First-principles data

| Formula | Symmetry | System | Functional | Remark | Result |
|---|---|---|---|---|---|
| Mg₃BN₃ (magnesium boronitride) | P4/mmm, tetragonal | - | HSE06 | - | lowest optical phonon at the zone centre (negative if imaginary) 151.6 cm⁻¹ |
| MgHgS2 | R-3m | - | LDA | - | lowest optical phonon at the zone centre (negative if imaginary) 83.52 cm⁻¹ |
| SrCuO₆I | P312, trigonal | - | AM05 | doubtful | lowest optical phonon at the zone centre (negative if imaginary) 49.03 cm⁻¹ |
| N₂S₃O | Cc, monoclinic | pressure: 4 GPa | rVV10 | - | lowest optical phonon at the zone centre (negative if imaginary) 78.65 cm⁻¹ |
| Si₂CN₄ | Aea2, orthorhombic | - | r2SCAN+D4 | - | lowest optical phonon at the zone centre (negative if imaginary) 96.03 cm⁻¹; mean electronic relative permittivity 3.348; long-wavelength refractive index (mean over directions) 1.830 |
| ZrSnSSe₃ | Cm, monoclinic | - | rVV10 | doubtful: it relaxed to a cell whose proportions differ from the given one's by over 8% | lowest optical phonon at the zone centre (negative if imaginary) 22.56 cm⁻¹ |
| Hf2ZrGa3Al6 | Fmmm | at 6 GPa | HSE06 | - | lowest optical phonon at the zone centre (negative if imaginary) 80.24 cm⁻¹ |
| ScBiO₄ | C2/c, monoclinic | same cell size and shape as YBiO₄ | PET-OMat-S (machine-learned potential) | - | lowest optical phonon at the zone centre (negative if imaginary) 86.05 cm⁻¹ |
| NbPd2Zn3 | P4mm | - | MACE-MPA-0 (machine-learned potential) | - | lowest optical phonon at the zone centre (negative if imaginary) 70.18 cm⁻¹ |
| F | R-3m | at 2 GPa | SevenNet-l3i5+D3(BJ) (machine-learned potential) | doubtful: it relaxed to a cell whose proportions differ from the given one's by over 8% | lowest optical phonon at the zone centre (negative if imaginary) 91.19 cm⁻¹ |
| NbAu₂ | I4/mmm, tetragonal | - | PBEsol | - | lowest optical phonon at the zone centre (negative if imaginary) 82.73 cm⁻¹ |
| cubic perovskite barium metasilicate | - | - | PBEsol | - | lowest optical phonon at the zone centre (negative if imaginary) 67.68 cm⁻¹ |